Computed values

## sodium molybdenum nitride Na<sub>3</sub>MoN<sub>3</sub> (Cc)
r²SCAN+rVV10 results
unit cell volume: 831.6 Å³
number of formula units Z: 8

## stibiocolumbite (NbO<sub>4</sub>Sb)
DFT (r2SCAN) results
unit-cell volume (24 atoms): 326.9 Å³
volume per atom: 13.62 Å³

## cobalt nickel germanide CoNiGe<sub>2</sub> (Pmn2<sub>1</sub>)
PET-OMat-S (machine-learned potential) results
volume of the conventional unit cell: 107.6 Å³
number of atoms in the cell: 8

## scandium silver silicide ScAg<sub>2</sub>Si<sub>2</sub> (I4/mmm)
PBEsol+U results
cell volume: 169.9 Å³
number of atoms in the cell: 10

## tantalum monocarbide (TaC) (P6<sub>3</sub>mc)
DFT (PBEsol) results
unit cell volume: 165.1 Å³
number of atoms in the cell: 12

## Cd<sub>3</sub>Se<sub>2</sub>Te<sub>2</sub>Zn (P1)
PET-OMAD-S (machine-learned potential) results
unit cell volume (8 atoms): 235.4 Å³

## Ag-Al compound AgAl<sub>4</sub> (R-3m)
DFT-LDA results
cell volume V (hexagonal axes): 236.3 Å³
number of atoms in the cell: 15

## FHIn (F-43m)
DFT (PBE) results
volume of the unit cell (Z = 4): 175.9 Å³
volume per atom: 14.66 Å³

## rubidium lanthanum neptunium oxide Rb<sub>3</sub>La<sub>3</sub>NpO<sub>8</sub> (R-3m)
r²SCAN+U results
volume of the unit cell (hexagonal axes, Z = 3): 932.0 Å³

## LaO<sub>5</sub>RuSi (P2<sub>1</sub>)
DFT (r2SCAN) results
unit-cell volume: 382.4 Å³
number of atoms in the cell: 32

## Ti-Cr-Mn compound TiCrMn (Imma)
DFT (r2SCAN) results
unit cell volume (12 atoms): 160.1 Å³

## MgPt6Al5 (C2/m)
DFT (r2SCAN) results
volume of the conventional unit cell (24 atoms): 350.2 Å³

## BInN<sub>2</sub> (P3m1)
DFT (PBE) results
cell volume: 42.95 Å³
number of atoms in the cell: 4
volume per atom: 10.74 Å³

## Re1 S2 Ta1 Te2 (P3m1)
PBE+D3(BJ) results
unit-cell volume (Z = 1): 124.7 Å³

## GST-124 (GeSb<sub>2</sub>Te<sub>4</sub>) (R3m)
rev-vdW-DF2 results
unit cell volume (hexagonal axes, Z = 3): 654.8 Å³

## SrAgSi3 (I4mm)
PET-OMAD-S (machine-learned potential) results
conventional cell volume (Z = 2): 193.2 Å³

## Ir-Mn compound IrMn<sub>8</sub> (I4/mmm)
SevenNet-l3i5 (machine-learned potential) results
remark: not the ground state
unit cell volume (Z = 2): 210.1 Å³

## AgSe<sub>22</sub>Te<sub>4</sub>W<sub>13</sub> (R3)
r²SCAN+rVV10 results
unit cell volume (hexagonal axes): 2770 Å³
number of formula units Z: 3
volume per atom: 23.08 Å³

## IK<sub>3</sub>S (R3)
PET-MAD-S 1.6 (machine-learned potential) results
unit cell volume (hexagonal axes): 646.8 Å³
number of atoms in the cell: 15

## copper indium oxide (CuInO<sub>2</sub>) (P4mm)
DFT (PBE) results
unit cell volume: 52.60 Å³
number of formula units Z: 1

## hexagonal hafnium diboride
r²SCAN+D3 results
unit-cell volume (3 atoms): 29.31 Å³
volume per atom: 9.770 Å³

## bismuth oxyselenide (Bi<sub>2</sub>O<sub>2</sub>Se) (I4/mmm)
DFT (PBEsol) results
cell volume (Z = 2): 182.4 Å³

## Mg<sub>5</sub>O<sub>28</sub>Si<sub>8</sub>Sr<sub>7</sub> (P1)
MS2 results
unit cell volume (48 atoms): 650.9 Å³
volume per atom: 13.56 Å³

## Fe-Co-Pt compound Fe<sub>3</sub>Co<sub>10</sub>Pt (P3m1)
PET-OMat-S (machine-learned potential) results
volume of the conventional unit cell: 160.5 Å³
number of formula units Z: 1
volume per atom: 11.47 Å³